First-principles data

crystal	symmetry	system	theory	remark	result	experimental value
BaCu2O2(001)/CaS(100)	-	-	r2SCAN+rVV10 with HSE06 band edges	-	band offset VBM(film) − VBM(substrate) 0.06 eV; band offset CBM(film) − CBM(substrate) -0.75 eV	-
ScInO3	P63/mmc	at 300 K	r²SCAN	-	intragrain lattice thermal conductivity along a for a grain size of 100 nm 10 W/(m K); intragrain lattice thermal conductivity along b for a grain size of 100 nm 10 W/(m K); κ_L along c in a single 100 nm grain 5.8 W/(m K)	-
SrGe2	I41/amd	(114) surface	r²SCAN	-	electron work function 3.42 eV	-
SrS3	P-421m	-	r²SCAN	-	constant-volume temperature coefficient of the bandgap at 300 K -0.85 meV/K; zero-point vibrational correction to the bandgap without lattice expansion -202 meV; electron-phonon renormalization of the band gap at 300 K (fixed lattice) -373 meV	-
BaPt2GeSi	P4/nmm	-	r²SCAN	-	ΔH_f -0.84 eV per atom	-
Ge2S3Te	P3m1	-	r2SCAN+rVV10	-	ΔH_f -0.20 eV per atom	-
Ca2Os2O7	C2	-	r²SCAN	-	cohesive energy with SOC 5.63 eV per atom	-
yttrium ruthenium silicide (YRu3Si2)	P6/mmm	-	r²SCAN	-	D(E_F) 0.59 per eV per atom	-
Ta2Se(001) deposited on Rh2P(111)	-	-	r2SCAN+rVV10	-	separation work 1.23 J/m^2; minimum distance across the interface d_min 2.46 angstrom; CPD -1.01 eV	-
Na2CuSi4O10	P-1	-	r2SCAN+U	-	avg. spin mag. moment per Cu (own + induced) 1 μ_B	-
chromium oxide (Cr5O12)	Pbcn	-	r2SCAN+U shifted to the HSE06 gap	-	refractive index n along [100] at λ = 589 nm 2.47; refractive index n along [010] at λ = 589 nm 2.55; refractive index along the c axis at 589 nm 2.50	-
intermetallic Zr2In	C2/m	-	r²SCAN	-	computed electronic band gap 0.00 eV	-
cesium lithium selenide (CsLiSe)	P-6m2	-	DD-PBE0	-	computed electronic band gap 3.50 eV	-
non-crystalline Si–Al–O (22.7 at.% Si, 12.8 at.% Al and 64.5 at.% O)	-	-	r2SCAN+rVV10	a learned potential made the glass; this method failed its lab check; its conductivities tend to be low	Allen–Feldman (AF) thermal conductivity at T = 300 K 0.920 W/(m K); thermal diffusivity D at T = 300 K 0.509 mm²/s	-
roterbärite (BiCuPdSe3)	-	Pd antisite on the Cu site, in the growth that favours it most	r2SCAN with HSE06 band edges	-	defect formation energy with E_F halfway between the VBM and CBM 0.82 eV	-
C6H10Cl2N2O	P-1	-	r2SCAN+rVV10	-	elastic modulus c11 33.5 GPa; elastic modulus c12 16.7 GPa; elastic modulus c13 21.5 GPa; elastic modulus c22 20.9 GPa; elastic modulus c23 12.0 GPa; elastic modulus c33 29.9 GPa	-
intermetallic Ba7SrPt3	Cm	-	r2SCAN+rVV10	-	D(E_F) 0.57 per eV per atom	-
FeOF	P21/c	-	r2SCAN+U	-	convex hull distance ΔE_hull 14 meV atom⁻¹; ρ 4.58 g/cm3	FeOF (rutile, P42/mnm): density = 4.56 g/cm³ (X-ray density, X-ray cell)
WO3	R3	-	r²SCAN	-	computed minimum direct band gap 3.61 eV	WO3 (P21/c): smallest direct gap = 3.5 eV (direct optical gap, photoelectrochemical)
Ni6Sb	R-3m	-	r²SCAN	-	interband part of Im ε(ω) at a photon energy of 3 eV 9.2; interband part of Im ε(ω) at a photon energy of 5 eV 7.3	-
Mg2V2O7	C2/c	electrons	HSE06+SOC	-	(S²σ/τ)_max at T = 300 K 12 ×10¹⁰ W/(m K² s); (S²σ/τ)_max at T = 600 K 14 ×10¹⁰ W/(m K² s); (S²σ/τ)_max at T = 900 K 13 ×10¹⁰ W/(m K² s)	-
Mg3Al2Si3O12	Ia-3d	Mg antisite on the Al site	r2SCAN with HSE06 band edges	further charges may be stable	zero-phonon line for electron capture in charge state 0 5.47 eV; d_FC (electron capture, initial charge state 0) 2.19 eV; mean energy of the phonons coupled to electron capture by a center of charge 0 71 meV; lower limit on the Huang–Rhys factor for electron capture by a center of charge 0 30.7; classical barrier for nonradiative electron capture in the 0 charge state 1.23 eV; E_em (radiative e⁻ capture, initial charge 0) 3.28 eV	-
SrPbH2O2ClBr	P3m1	-	LDA	-	computed electronic band gap 2.76 eV	-
strontium tantalum oxide (Sr4Ta2O9)	Pbcn	-	r2SCAN+SOC	-	r2SCAN E_g w/ SOC 4.66 eV	Sr4Ta2O9 (cubic): band gap = 4.81 eV (powder)
LiEuP3O9	P-1	-	r²SCAN	-	E_VBM − E_VBM(opposite spin) 5.52 eV; E_CBM(opposite spin) − E_CBM 0.14 eV	-
MnRh2Al3	P4/mmm	on the lattice of MnCo2Al3	LDA	-	net spin moment 0.23 μ_B/atom	-
Ba4MgSi2N6	Fddd	at 300 K	r²SCAN	-	lattice thermal conductivity along the a axis 5.3 W/(m K); κ_lat (b axis) 1.4 W/(m K); lattice thermal conductivity along the c axis 2.0 W/(m K)	-
intermetallic La2MgSn	P4/mmm	-	r²SCAN	-	minimum lanthanum–magnesium bond distance d_min 3.44 angstrom; minimum lanthanum–tin bond distance d_min 3.44 angstrom	-
Rh4NiZnIn2	P4/mmm	-	PBEsol+DMFT	-	maximum long-time d-shell magnetic moment in the paramagnetic phase 0.777 μ_B; largest equal-time local magnetic moment of any d shell 1.151 μ_B	-
Cd3ZnSe4	P-43m	Se on Zn's site, in the growth that favours it most	r2SCAN+rVV10 with HSE06 band edges	further charges may be stable	defect formation energy with E_F halfway between the VBM and CBM 1.55 eV	-
NH4ZnBP2O8	P-1	-	r²SCAN	-	pressure coefficient of the band gap dE_g/dP 86.9 meV/GPa; computed dE_g/d ln V -3.84 eV; computed change in the smallest direct energy gap per unit volumetric strain -4.27 eV; bulk modulus 44.3 GPa	-
intermetallic Sc3Ni2In4	P-6	-	r²SCAN	-	N(E) within ~0.4 eV of E_F 0.378 states/eV per atom	-